Computed values

Crystal, Symmetry, System, Theory, Remark, Result
LiSrIn intermetallic, "Imma, #74", -, r²SCAN, -, hull distance 17 meV per atom; cohesive energy 2.31 eV per atom; theoretical density 4.07 g/cc
Dy₄Te₃S₄, "C2/m, #12", -, r2SCAN+rVV10, -, mean Bader charge on dysprosium atoms 1.90 e; mean Bader charge on tellurium atoms -0.81 e; mean Bader charge on sulfur atoms -1.30 e
Sr2Ru2GeN, Immm, -, r²SCAN, -, Sr 4d contribution to N(EF) in states per eV per Sr atom 0.22; Ru 4d contribution to N(EF) in states per eV per Ru atom 0.74; Ge 4s contribution to N(EF) in states per eV per Ge atom 0.025; Ge 4p contribution to N(EF) in states per eV per Ge atom 0.25; N 2p contribution to N(EF) in states per eV per N atom 0.26
strontium lithium nitridoaluminate, "P-1, #2", -, r²SCAN, -, atomic volume 11.5 A^3/atom
Au2InScSe3S, P1, -, PBEsol, -, Debye temperature from elastic wave velocities 157.8 K
lanthanum gold oxide LaAuO₂, "R-3m, #166", -, revPBE0, -, computed band gap Eg 4.66 eV
cubic CdS (100) with a KAuO₂ (010) overlayer, -, -, r2SCAN+rVV10 with HSE06 band edges, -, valence band offset Ev(KAuO₂) − Ev(CdS) -0.45 eV; conduction band offset Ec(KAuO₂) − Ec(CdS) 0.34 eV
TiBrI₂, "Ama2, #40", uniaxial [010] strain of +1%, M06-SX, -, highest spin magnetic moment among all atomic sites 0.954 Bohr magnetons
palladium chromium titanium oxide PdCrTiO₆, "P4₂nm, #102", -, HSE06, -, computed band gap Eg 1.95 eV
La₂Cu₂O₂TeS, "P4mm, #99", "Mg atom occupying a Cu lattice site (MgCu), optimal growth conditions for forming the defect", r2SCAN with HSE06 band edges, further charges may be stable, ΔHf (EF = E_VBM + Eg/2) 1.99 eV
CsKFeBr4, P-1, -, r2SCAN+U+rVV10 shifted to the HSE06 gap, -, RI at 589 nm (vibration direction 49° from b) 1.76; RI at 589 nm (vibration direction 45° from b) 1.77; principal index of refraction at λ = 589 nm with vibration direction 50° from c 1.79
Ba2CaFeO6, Fm-3m, -, HSE06, -, computed band gap Eg 0.00 eV
Zr3NiPt2ZnIn2, Amm2, -, r²SCAN, -, first-neighbor distance r(Ni–Zn) 2.47 Å; first-neighbor distance r(Ni–In) 2.61 Å; first-neighbor distance r(Pt–Zn) 2.73 Å; first-neighbor distance r(Zr–Ni) 2.78 Å; first-neighbor distance r(Zr–Pt) 2.78 Å
NaTbSe2, R-3m, -, r2SCAN and r2SCAN+rVV10, -, optical dielectric constant 5.52; ionic part of the relative permittivity 7.66; refractive index n 2.35; birefringence δ 0.304; electronic zero-frequency reflectivity R(0) 0.162; electronic polarizability αe 14.5 Å³ per formula unit
C₇H₄ONBr, "P2₁, #4", -, r2SCAN+rVV10 shifted to the HSE06 gap, -, principal refractive index at 589 nm (24° from a) 1.58; index of refraction along b at a wavelength of 589 nm 2.09; principal index of refraction at λ = 589 nm with vibration direction 31° from c 2.24
CaZn2N2, P-3m1, -, r²SCAN, -, magnetic moment 0.00 μB/atom